We ran r²SCAN on BeF6Mn (#11) and found that its volume of the conventional unit cell (Z = 2) is 203.0 Å³ and its volume per atom is 12.69 Å³. We ran optB88-vdW on Ni2Sb2S3Se3 (R3) and found that its volume of the conventional unit cell (hexagonal axes) is 701.5 Å³ and its number of atoms in the cell is 30. We ran r2SCAN+rVV10 on cotunnite-type barium fluoride and found that its volume of the conventional unit cell (12 atoms) is 210.4 Å³. When Ca2CdSn (#225) is calculated with GGA-PBEsol, the volume of the conventional unit cell is 428.3 Å³ and the number of atoms in the cell is 16. When In3Ni2 (#164) is calculated with PET-OMat-S (machine-learned potential), the volume of the conventional unit cell is 90.91 Å³ and the number of formula units Z is 1. When FLuMoO4 (#2) is calculated with GGA-PBEsol, the volume of the conventional unit cell is 219.4 Å³ and the number of formula units Z is 2. We ran HSE on Mg2Hg3Se3Te2 (R3m) and found that its volume of the conventional unit cell (hexagonal axes, 30 atoms) is 920.3 Å³. We ran r²SCAN on V4AlSn (P4/mmm) and found that its volume of the conventional unit cell (6 atoms) is 92.10 Å³.